DFT results

According to r²SCAN, Ag2TaNbO6 (space group R3) has an enthalpy of formation of -2.15 eV per atom.
At the r²SCAN level, Sn(SeO<sub>3</sub>)<sub>2</sub> (011) (space group P2<sub>1</sub>/c) (O termination above Se and O, from the bulk band edges) shows an E<sub>vac</sub> − E<sub>VBM</sub> of 8.18 eV.
According to r²SCAN, the (001) surface of Ba5Ru2O9(O2) (space group C2/c) (ending in half a plane of O over Ba and O) has a calculated electronic band gap of the surface of 1.32 eV.
At the r²SCAN level, Ni<sub>4</sub>Al (space group Imma) shows a principal EFG component V<sub>zz</sub> at the Al site of 0.71 ×10²¹ V/m², a quadrupole asymmetry parameter for aluminum of 0.91, a magnitude of C<sub>Q</sub>(Al) of 2.52 MHz and a maximum aluminum nuclear quadrupole resonance (NQR) frequency of 0.676 MHz.
According to r²SCAN, HfZr<sub>2</sub>Ir<sub>2</sub>PdAl<sub>3</sub> (space group Amm2) has a CIE L* of 79, a redness (a*) of -3, a b* value of 2 and a C* of 3.
At the DD-RSH-CAM level, Cs<sub>3</sub>AuBr<sub>2</sub> (space group I4/mmm) (on the lattice of Cs3AuI2) shows a calculated min. direct gap of 4.805 eV.
At the r²SCAN+rVV10 level, AlGeTe (space group R-3m) (at 300 K) shows a frequency at 50% cumulative lattice thermal conductivity for 100 nm grains of 74 cm⁻¹ and a frequency at 90% cumulative lattice thermal conductivity for 100 nm grains of 120 cm⁻¹.
At the r²SCAN with HSE06 band edges level, the N<sub>O</sub> defect in Sr<sub>2</sub>TiO<sub>3</sub>F<sub>2</sub> (space group P4/nmm) (site 4f at 0.75 0.25 0.29) (remark: further charges may be stable) shows a number of unpaired electrons in the 0 charge state of 1 and a number of unpaired electrons in the -1 charge state of 0.00.
According to r²SCAN+U+rVV10, MnAlCl<sub>5</sub> (space group C2/c) has a ΔE<sub>hull</sub> of 60 meV atom⁻¹ and a ρ of 2.38 g/cc.
According to r²SCAN, Sr<sub>2</sub>Ag<sub>2</sub>SeSF<sub>2</sub> (space group P4mm) has a Sr–F nearest-neighbor distance of 2.48 Å, an Ag–S nearest-neighbor distance of 2.69 Å and an Ag–Se nearest-neighbor distance of 2.78 Å.
According to r²SCAN, Ta<sub>4</sub>ZnSi (space group P4/mcc) has a shear modulus G of 130 GPa, a Young's modulus of 325 GPa, a Poisson's ratio ν of 0.25, a ρ of 13.9 g/cc, a bulk modulus of 213 GPa and an A<sub>U</sub> of 0.13.
At the PET-OMat-S (machine-learned potential) level, the Se<sub>Sb</sub> defect (site 1 of 2) in Zn<sub>2</sub>Sn<sub>2</sub>AsSb<sub>3</sub> (space group C2) (1 in 12) shows a substitution energy of -0.46 eV.
According to r²SCAN, ScAuGe (space group P6<sub>3</sub>mc) has a vibrational free energy F<sub>vib</sub> at T = 50 K of 27 meV atom⁻¹, a vibrational free energy F<sub>vib</sub> at T = 100 K of 22 meV atom⁻¹, a vibrational free energy F<sub>vib</sub> at T = 200 K of 0.0 meV atom⁻¹, a vibrational free energy F<sub>vib</sub> at T = 298 K of -33 meV atom⁻¹, a vibrational free energy F<sub>vib</sub> at T = 600 K of -178 meV atom⁻¹ and a vibrational free energy F<sub>vib</sub> at T = 1000 K of -431 meV atom⁻¹.
According to r²SCAN, Ti<sub>4</sub>Cu<sub>2</sub>Ga<sub>5</sub> (space group P2/m) has an enthalpy of formation of -0.39 eV per atom.
At the GGA-PBEsol level, CsS<sub>3</sub> (space group P-1) shows a calculated band gap of 1.50 eV.
At the HSE06+D3 level, InSiS<sub>3</sub> (space group P-31m) (temperature: 300, grain: 100) shows a BTE-calculated κ<sub>latt</sub> in the direction of easiest heat flow at 300 K (DFT-HSE06) of 6.86 W/m·K, a direction-averaged LTC in the isotopically pure limit at 300 K (phonon BTE at the HSE06 level) of 5.52 W/m·K, a four-phonon scattering rate normalized to the total rate for heat-carrying phonons at 300 K (BTE at the HSE06 level) of 6.3 %, a thermal-conductivity-weighted median phonon mean free path at 300 K from HSE06 BTE calculations of 95.3 nm, a κ<sub>ph</sub>(300 K) along a from HSE06 Boltzmann transport calculations of 6.86 W/m·K and a bb component of the lattice thermal conductivity tensor at 300 K (BTE with HSE06 force constants) of 6.86 W/m·K.
According to r²SCAN, the W<sub>Nb</sub> defect in a-O<sub>71.43</sub>Nb<sub>28.57</sub> (mean over sites) (remark: the same calculation in HSE06 failed its lab check; a learned potential made the glass) has a charge-state transition level (0/+1) referenced to the VBM of 3.05 eV, a charge-state transition level (-1/0) referenced to the VBM of 3.13 eV and a charge-state transition level (-1/+1) referenced to the VBM of 3.08 eV.
According to r²SCAN, NiGa<sub>2</sub>Se<sub>4</sub> (space group P1) has a shear modulus G of 18.9 GPa, a Young's modulus of 49.3 GPa, a Poisson's ratio ν of 0.31, a ρ of 5.13 g/cc, a bulk modulus of 41.8 GPa and an A<sub>U</sub> of 1.5.
According to r²SCAN with spin–orbit coupling, electron transport in Na<sub>3</sub>Ir(NO<sub>2</sub>)<sub>6</sub> (space group R-3m) (remark: The electrons are so heavy that they may hop rather than move in bands, which the calculation assumes) has a Seebeck coefficient (1e+18 cm⁻³ doping, 300 K) of -780 uV/K, a Seebeck coefficient (1e+19 cm⁻³ doping, 300 K) of -582 uV/K, a Seebeck coefficient (1e+20 cm⁻³ doping, 300 K) of -383 uV/K and a Seebeck coefficient (1e+21 cm⁻³ doping, 300 K) of -181 uV/K.
According to r²SCAN with HSE06 band edges, the O<sub>Te</sub> defect in Y<sub>2</sub>O<sub>2</sub>Te (space group I4/mmm) (in the growth that favours it most) has a ΔE<sub>f</sub>(q = +2) with the Fermi energy at the VBM of 1.25 eV, a ΔE<sub>f</sub>(q = +1) with the Fermi energy at the VBM of 2.02 eV and a ΔE<sub>f</sub>(q = 0) with the Fermi energy at the VBM of 1.77 eV.
At the r²SCAN+rVV10 level, InAtBr (space group Cm) shows a valence-band hole effective mass at an angle of 16° to a of 1.1 mₑ, a hole eff. mass (b direction) of 1.5 mₑ and a hole effective mass at 16° from the normal to the ab plane of 2.6 mₑ.
According to HSEsol, Rb2BeO2 (space group I4/mmm) has a calculated min. direct gap of 4.088 eV and a hole effective mass (harmonic mean over directions) of 2.034 mₑ.
According to r²SCAN, AgTi<sub>4</sub>(PO<sub>4</sub>)<sub>6</sub> (space group P-1) has an elastic stiffness constant C<sub>44</sub> of 58.6 GPa, an elastic stiffness constant C<sub>55</sub> of 35.2 GPa, an elastic stiffness constant C<sub>66</sub> of 58.1 GPa, an elastic stiffness constant C<sub>14</sub> of 19.8 GPa, an elastic stiffness constant C<sub>15</sub> of -0.4 GPa and an elastic stiffness constant C<sub>16</sub> of -3.7 GPa.
At the r²SCAN level, YbAgSi (0001) (space group P-62m) (Ag<sub>3</sub>Si<sub>2</sub> termination above Yb<sub>3</sub>Si and, on the other side, Yb<sub>3</sub>Si termination above Ag<sub>3</sub>Si<sub>2</sub>) shows an average surface energy of 1.46 J m-2 and an average tensile surface stress (τ<sub>11</sub> + τ<sub>22</sub>)/2 of 0.4 N/m.